First-principles data

AgAu₂TeSe₃Br [Cm, monoclinic] by DFT-PBEsol -> cell volume (16 atoms) 417.6 Å³, volume per atom 26.10 Å³
MgOBr [C2/m, monoclinic] by MACE-MPA-0+D3(BJ) (machine-learned potential) -> volume of the unit cell 203.8 Å³, number of formula units Z 4, volume per atom 16.98 Å³